Simulation summary

Ca₂Au₃In₄ (#62) by r²SCAN → Im ε_inter at ħω = 3 eV 11, Im ε_inter at ħω = 5 eV 4.5
Tl2YNpCl8 (P2/m) by r2SCAN+U → Np atomic magnetic moment μ(Np) 3.68 Bohr magnetons
IrPS (#198) by r²SCAN (remark: without LO-TO splitting) → highest optical phonon frequency at Γ 473 cm^-1
Ag₂HgSnTe₄ (#121), neutral Te-site vacancy, 32-atom cell by r²SCAN → calculated energy gap between occupied and unoccupied states 0.129 eV
LiSi₂O₃N (#7), (010)-oriented surface by r²SCAN → surface formation energy 2.0 J m⁻²
MgIrZn₂O₆ (#146), at 5 GPa by r²SCAN → unit cell dimension a 5.132 angstrom, c-axis length 13.41 angstrom, mass density 7.220 g cm⁻³, average nearest-neighbour interatomic distance 1.944 angstrom, shortest center-to-vertex distance in the Ir coordination polyhedron 1.928 angstrom, first-shell Ir bond distance (max.) 1.938 angstrom
Mg₃CrTa₃N₈ (#166) by r²SCAN → largest sphere-integrated spin magnetic moment 2.31 Bohr magnetons
MgRuIrO₆ (#163) by r²SCAN → plasma frequency 1.67 eV, rms Fermi velocity ⟨v_F²⟩^(1/2) 1.62 ×10⁵ m/s, resistivity–mean free path product (ρλ) 30.6 ×10⁻¹⁶ Ω m², plasma frequency along the direction where it is lowest 1.51 eV, Drude plasma energy (maximum over directions) 1.96 eV, figure of merit ρλ along the optimal transport axis 22.9 ×10⁻¹⁶ Ω m²